DFT results

r2SCAN+rVV10 shifted to the HSE06 gap run on K2PmPuTe4 [P2/m] (remark: 4f levels left out) finished: calculated optical absorption onset relative to E_g = 0.17 eV, E_onset (direct absorption, α = 10/μm) = 2.69 eV, α at 589 nm (direct transitions only) = 1.6 per μm, ideal solar cell efficiency η (thickness L = 0.5 μm, direct absorption) = 20.3 %
r2SCAN+rVV10 shifted to the HSE06 gap run on RbScSe4 [P4/nbm] finished: calculated optical absorption onset relative to E_g = 1.38 eV, E_onset (direct absorption, α = 10/μm) = 2.39 eV, α at 589 nm (direct transitions only) = 0.012 per μm, ideal solar cell efficiency η (thickness L = 0.5 μm, direct absorption) = 4.9 %
r2SCAN shifted to the HSE06 gap run on CaAl2P2 [P6_3/mmc] finished: calculated optical absorption onset relative to E_g = 1.64 eV, E_onset (direct absorption, α = 10/μm) = 2.70 eV, α at 589 nm (direct transitions only) = 0.00 per μm, ideal solar cell efficiency η (thickness L = 0.5 μm, direct absorption) = 3.0 %
r2SCAN+rVV10 shifted to the HSE06 gap run on Pd2SeBr2 [I41/amd] finished: calculated optical absorption onset relative to E_g = 0.53 eV, E_onset (direct absorption, α = 10/μm) = 2.17 eV, ideal solar cell efficiency η (thickness L = 0.5 μm, direct absorption) = 15.0 %